Computed values

AlTeF (P-1) / rev-vdW-DF2 / volume of the conventional unit cell 136.8 Å³ / number of atoms in the cell 6
SrSn₄Se₅ (Immm) / r2SCAN+rVV10 / volume of the conventional unit cell 554.8 Å³ / number of formula units Z 2
Eu₃Ir₄Ge₄ (I-43m) / PBE+U / volume of the conventional unit cell (22 atoms) 464.6 Å³
ErPdCu4 (F-43m) / DFT-r2SCAN / volume of the conventional unit cell 341.7 Å³ / number of formula units Z 4